r2SCAN+rVV10 gives the CrB-type NiB(110)/cubic BaO(100) interface (remark: this method failed a lab check: work of separation) a separation work of 1.58 J/m².

r2SCAN+rVV10 predicts that the β-PbF₂(111)/rhombohedral Bi₂Se₃(0001) interface has a separation work of 0.355 J/m², a minimum atom–atom distance between film and substrate of 3.36 Å and an interface dipole of 0.159 eV.

r2SCAN+rVV10 gives the TiSi₂(021) (Cmcm)/rhombohedral InF₃(101̄4) interface (remark: this method failed a lab check: work of separation) a separation work of 1.22 J/m².

r2SCAN+rVV10 gives the tetragonal MoSi₂(001)/tetragonal Zr₃GeO₈(001) interface (remark: this method failed a lab check: work of separation) a separation work of 1.89 J/m².

r2SCAN+rVV10 predicts that P42/mnm IrO2(100) on P-4m2 AlInP2(100) [zincblende (110)], fit 2 (remark: this method failed a lab check: work of separation) has a separation work of 2.99 J/m².

r2SCAN+rVV10 predicts that the TaN(101̄0) (P6̄m2)/spinel Co₃O₄(100) interface (remark: this method failed a lab check: work of separation) has a separation work of 2.14 J/m².

r2SCAN+rVV10 predicts that CuPd(110) on Mo2C(111) (ζ-Fe2N structure) has an ideal work of separation (W_sep) of 3.35 J/m², a work of adhesion (capped at twice the metal surface energy) of 3.35 J/m², a contact angle (CA) of 44 deg and an interfacial distance of 1.58 Å.

r2SCAN+rVV10 predicts that P63/mmc AuSn(10-11) on I-42m V3S(110) has a separation work of 2.45 J/m², a minimum atom–atom distance between film and substrate of 2.62 Å and a contact potential difference Φ(film) − Φ(substrate) of 1.06 eV.

r2SCAN+rVV10 predicts that the trigonal Ti₂O(0001)/fcc Au(111) interface has a separation work of 4.54 J/m², a minimum atom–atom distance between film and substrate of 2.75 Å and a contact potential difference Φ(film) − Φ(substrate) of -0.507 eV.

r2SCAN+rVV10 gives the CsCl-type LiTl(110)/rhombohedral MoB₂(101̄4) interface a separation work of 1.89 J/m², a minimum atom–atom distance between film and substrate of 2.21 Å and a contact potential difference Φ(film) − Φ(substrate) of -1.22 eV.

r2SCAN+rVV10 gives the cubic KZnF₃(100)/orthorhombic PbZrO₃(001) interface a separation work of 1.72 J/m², a minimum atom–atom distance between film and substrate of 1.96 Å and an interface dipole of 0.868 eV.

r2SCAN+rVV10 gives the trigonal BaMg₂As₂(101̄1)/orthorhombic Te₂SO₇(010) interface a separation work of 0.220 J/m², a minimum atom–atom distance between film and substrate of 2.09 Å and an interface dipole of -0.807 eV.

r2SCAN+rVV10 predicts that the hexagonal InGaO₃(0001)/orthorhombic Ta₃N₅(110) interface has a separation work of 2.00 J/m², a minimum atom–atom distance between film and substrate of 1.88 Å and an interface dipole of -0.908 eV.

r2SCAN+rVV10 gives the orthorhombic YCuS₂(100)/tetragonal InGaSb₂(001) [zincblende (100)] interface a separation work of 0.45 J/m², a minimum atom–atom distance between film and substrate of 2.33 Å and an interface dipole of 0.05 eV.

r2SCAN+rVV10 predicts that the hexagonal Nb₂AlC(0001)/orthorhombic YCuS₂(100) interface (remark: this method failed a lab check: work of separation) has a separation work of 2.20 J/m².

r2SCAN+rVV10 predicts that the rock-salt MgO(100)/cubic CoO(100) interface has a separation work of 2.48 J/m², a minimum atom–atom distance between film and substrate of 2.07 Å and an interface dipole of -0.85 eV.